[r2SCAN, harmonic] Bi12O20Tl (space group I23): r2SCAN first phonon gap ω_top/ω_bottom (no gap = 1) = 1.12, r2SCAN zero-point vibrational energy = 44.7 meV atom⁻¹, entropy of lattice vibrations at 298 K at the r2SCAN level = 1010 J/(mol K)
[DFT-r2SCAN] Cr3FeMo2 (space group R-3m): energy above the hull (EAH) = 261 meV atom⁻¹, atomization energy per atom = 4.14 eV/atom, electronic DOS g(EF) = 1.05 per eV per atom, band value of the electronic specific heat coefficient = 14.82 mJ/(mol K²), mass density = 8.69 g/cm3
[PBEsol+DMFT] CoCr4Rh (space group Pmma), 2 + 2 superlattice: linear specific heat coefficient γ = 17.934 mJ/(mol K²)
[r2SCAN+rVV10] Na4Ce3PaSe8 (space group R-3m): energy above the hull (EAH) = 19 meV atom⁻¹, atomization energy per atom = 4.70 eV/atom, electronic DOS g(EF) = 0.47 per eV per atom, band value of the electronic specific heat coefficient = 17.8 mJ/(mol K²), mass density = 5.26 g/cm3, formation enthalpy with spin-orbit coupling = -1.824 eV/atom
[DFT-r2SCAN] alpha-AlH3: average linear thermal expansion coefficient at room temperature = 8.464 ×10⁻⁶ K⁻¹, in-plane (⊥ c) coefficient of linear thermal expansion at room temperature = 11.48 ×10⁻⁶ K⁻¹, linear thermal expansion coefficient parallel to the c axis at room temperature = 2.440 ×10⁻⁶ K⁻¹, thermodynamic Grüneisen parameter γth at room temperature = 0.476, Cp(300 K) = 38.192 J/(mol K), entropy (298.15 K) = 28.140 J/(mol K); vs measured: heat capacity = 40 J/(mol K), standard entropy = 30 J/(mol K) (single crystal, 298 K)
[DFT-r2SCAN] O11Tb2Te4 (space group C2/c): 50 K vibrational entropy = 37 J/(mol K), 100 K vibrational entropy = 117 J/(mol K), 200 K vibrational entropy = 272 J/(mol K), 298 K vibrational entropy = 394 J/(mol K), 600 K vibrational entropy = 653 J/(mol K), 1000 K vibrational entropy = 860 J/(mol K)
[PBEsol+DMFT] GaIr2Ti8 (space group C2/m): linear specific heat coefficient γ = 32.55 mJ/(mol K²)
[r2SCAN+rVV10] NO4Y (space group Pcca): 50 K vibrational entropy = 6.6 J/(mol K), 100 K vibrational entropy = 27.6 J/(mol K), 200 K vibrational entropy = 71.4 J/(mol K), 298 K vibrational entropy = 106.8 J/(mol K), 600 K vibrational entropy = 186.6 J/(mol K), 1000 K vibrational entropy = 255.0 J/(mol K)
[PBEsol+DMFT] Ga2HfIr2TiZn2 (space group P-4m2): linear specific heat coefficient γ = 0.872 mJ/(mol K²)
[PBEsol+DMFT] B2Nb3 (space group P4/mbm), +1% uniaxial strain along [110]: linear specific heat coefficient γ = 3.230 mJ/(mol K²)
[DFT-r2SCAN] orcelite (As2Ni5): energy above the hull (EAH) = 3 meV atom⁻¹, atomization energy per atom = 4.36 eV/atom, electronic DOS g(EF) = 0.46 per eV per atom, band value of the electronic specific heat coefficient = 7.49 mJ/(mol K²), mass density = 9.01 g/cm3
[DFT-r2SCAN] Sr8Rh3NbO16 (space group I-42m): energy above the hull (EAH) = 2 meV atom⁻¹, atomization energy per atom = 5.45 eV/atom, electronic DOS g(EF) = 0.23 per eV per atom, band value of the electronic specific heat coefficient = 14.8 mJ/(mol K²), mass density = 5.80 g/cm3
[ab initio molecular dynamics (r2SCAN, at a learned potential's melting point)] AuBiCa (space group P6_3mc): melting enthalpy ΔHm from first-principles molecular dynamics = 51.9 kJ/mol, volume change on melting = 5.5 %, volume per atom of the crystalline phase at the predicted melting temperature (DFT-MD) = 28.72 Å³/atom, DFT-MD liquid density ρL at the computed Tm = 8.15 g/cm3, electronic DOS at EF of the melt from ab initio molecular dynamics at the calculated melting temperature = 0.38 per eV and atom
[PBEsol+DMFT at 600 K with a fixed double counting] Ga3La4Ni (space group Pmm2): magnetic-ion PDOS normalized to the total DOS at the poorer DMFT gap edge (0 when the gap is absent or determined by a wide band) = 0.00 %, electronic heat capacity coefficient by DMFT = 22.4 mJ/(mol K²)
[DFT-r2SCAN] NiP3Si3 (space group P2_1): energy above the hull (EAH) = 76 meV atom⁻¹, atomization energy per atom = 4.33 eV/atom, electronic DOS g(EF) = 0.33 per eV per atom, band value of the electronic specific heat coefficient = 5.46 mJ/(mol K²), mass density = 3.52 g/cm3
[r2SCAN+rVV10] Cl2O2Rb5 (space group C2/m): energy above the hull (EAH) = 80 meV atom⁻¹, atomization energy per atom = 2.97 eV/atom, electronic DOS g(EF) = 0.19 per eV per atom, band value of the electronic specific heat coefficient = 4.14 mJ/(mol K²), mass density = 3.21 g/cm3
[PBEsol+DMFT] VW2N3 (space group Cm), on the lattice of TaW2N3: linear specific heat coefficient γ = 11.262 mJ/(mol K²)
[DFT-r2SCAN] LaMg3In2 (space group Immm): energy above the hull (EAH) = 42 meV atom⁻¹, atomization energy per atom = 2.65 eV/atom, electronic DOS g(EF) = 0.22 per eV per atom, band value of the electronic specific heat coefficient = 3.12 mJ/(mol K²), mass density = 4.64 g/cm3
[DFT-r2SCAN] Al2SiZr (space group I4/mmm): entropy (298.15 K) = 101.92 J/(mol K)
[PET-OMAD-S (machine-learned potential)] Mg3Se4Sn (space group Cmmm): lowest Γ-point phonon frequency excluding acoustic modes (imaginary reported as negative) = 58.36 cm-1, average linear thermal expansion coefficient at room temperature = 18.72 ×10⁻⁶ K⁻¹, thermodynamic Grüneisen parameter γth at room temperature = 1.856, Cp(300 K) = 197.28 J/(mol K), entropy (298.15 K) = 300.96 J/(mol K)
[DFT-r2SCAN] AgCa6Pt2 (space group Immm): energy above the hull (EAH) = 48 meV atom⁻¹, atomization energy per atom = 3.56 eV/atom, electronic DOS g(EF) = 0.54 per eV per atom, band value of the electronic specific heat coefficient = 11.52 mJ/(mol K²), mass density = 4.77 g/cm3, formation enthalpy with spin-orbit coupling = -0.571 eV/atom
[r2SCAN, quasi-harmonic to first order, at constant pressure, with the electrons' part, if any] YAgO2 (space group R-3m): constant-pressure heat capacity Cp at room temperature computed with the r2SCAN functional = 83.6 J/(mol K)
[PBEsol+DMFT] Ti4Fe3Ir (space group P4/mmm): linear specific heat coefficient γ = 19.896 mJ/(mol K²)
[PBEsol+DMFT] C3TiZr2 (space group I4/mmm): linear specific heat coefficient γ = 1.686 mJ/(mol K²)
[r2SCAN+rVV10] CuP4Se4I (space group Cmce): 50 K vibrational entropy = 60 J/(mol K), 100 K vibrational entropy = 138 J/(mol K), 200 K vibrational entropy = 258 J/(mol K), 298 K vibrational entropy = 343 J/(mol K), 600 K vibrational entropy = 508 J/(mol K), 1000 K vibrational entropy = 633 J/(mol K)
[r2SCAN+rVV10, harmonic] La3Si2Zn (space group Cmcm), element: Zn: r2SCAN first phonon gap ω_top/ω_bottom (no gap = 1) = 1.28, r2SCAN zero-point vibrational energy = 27.7 meV atom⁻¹, entropy of lattice vibrations at 298 K at the r2SCAN level = 222.6 J/(mol K), centroid of the Zn-projected phonon DOS calculated with r2SCAN = 127 cm-1, ⟨F⟩_Zn (r²SCAN) = 68 N/m, RMS displacement of Zn along one axis at 0 K (r2SCAN+rVV10) = 0.0477 Å
[PBEsol+DMFT] LaRu2Si2Sr (space group P4mm): linear specific heat coefficient γ = 9.942 mJ/(mol K²)
[DFT-r2SCAN] skutterudite As3Co: 50 K vibrational entropy = 5.2 J/(mol K), 100 K vibrational entropy = 26.4 J/(mol K), 200 K vibrational entropy = 72.4 J/(mol K), 298 K vibrational entropy = 106.8 J/(mol K), 600 K vibrational entropy = 173.2 J/(mol K), 1000 K vibrational entropy = 223.2 J/(mol K)
[PBEsol+DMFT] Co4RuAl3 (space group P4mm): linear specific heat coefficient γ = 115.68 mJ/(mol K²)
[DFT-r2SCAN] LuNi2O4 (space group Fd-3m): energy above the hull (EAH) = 160 meV atom⁻¹, atomization energy per atom = 5.53 eV/atom, electronic DOS g(EF) = 0.53 per eV per atom, band value of the electronic specific heat coefficient = 8.82 mJ/(mol K²), mass density = 7.56 g/cm3
[PET-OMAD-S (machine-learned potential)] BaLi2P2Sr (space group Imm2): average linear thermal expansion coefficient at room temperature = 14.08 ×10⁻⁶ K⁻¹, thermodynamic Grüneisen parameter γth at room temperature = 1.058, Cp(300 K) = 137.82 J/(mol K), entropy (298.15 K) = 191.04 J/(mol K)
[DFT-r2SCAN] YSc5Ga3 (space group P63/mcm): energy above the hull (EAH) = 44 meV atom⁻¹, atomization energy per atom = 4.15 eV/atom, electronic DOS g(EF) = 0.85 per eV per atom, band value of the electronic specific heat coefficient = 18.00 mJ/(mol K²), mass density = 4.54 g/cm3